Simulation summary

## triclinic PdSe6Br2 in P-1, evaluated at temperature T = 600 K
r2SCAN+rVV10 results
force from third-order IFCs as % of that from second-order IFCs at classical thermal displacements: 26
4ph percentage of the scattering rate of heat-carrying modes: 18
percentage of κ_lat carried by phonon coherences: 19

## tetragonal CaSnS2F in P4/nmm, evaluated at temperature T = 600 K
r2SCAN+rVV10 results
force from third-order IFCs as % of that from second-order IFCs at classical thermal displacements: 30
4ph percentage of the scattering rate of heat-carrying modes: 18
percentage of κ_lat carried by phonon coherences: 11

## LaTiSbO6 in P312, at 600 K
DFT (r2SCAN) results
force from third-order IFCs as % of that from second-order IFCs at classical thermal displacements: 21
4ph percentage of the scattering rate of heat-carrying modes: 9
percentage of κ_lat carried by phonon coherences: 17

## hexagonal Mg3N2 in P63/mmc, evaluated at temperature T = 300 K
DFT (r2SCAN) results
force from third-order IFCs as % of that from second-order IFCs at classical thermal displacements: 16
4ph percentage of the scattering rate of heat-carrying modes: 5
percentage of κ_lat carried by phonon coherences: 4

## monoclinic Cu2ZnSiSe3S in Cm, evaluated at temperature T = 300 K
DFT (r2SCAN) results
force from third-order IFCs as % of that from second-order IFCs at classical thermal displacements: 21
4ph percentage of the scattering rate of heat-carrying modes: 11
percentage of κ_lat carried by phonon coherences: 2

## GaCr5Se8 in F-43m, at 600 K
DFT (r2SCAN) results
force from third-order IFCs as % of that from second-order IFCs at classical thermal displacements: 26
4ph percentage of the scattering rate of heat-carrying modes: 9
percentage of κ_lat carried by phonon coherences: 5

## Al2Si4O10(O2) in P-1, at 600 K
r2SCAN+rVV10 results
force from third-order IFCs as % of that from second-order IFCs at classical thermal displacements: 18
4ph percentage of the scattering rate of heat-carrying modes: 16
percentage of κ_lat carried by phonon coherences: 9

## tetragonal KAmSe4 in P4/nbm, evaluated at temperature T = 300 K
r2SCAN+rVV10 results
force from third-order IFCs as % of that from second-order IFCs at classical thermal displacements: 22
4ph percentage of the scattering rate of heat-carrying modes: 8
percentage of κ_lat carried by phonon coherences: 6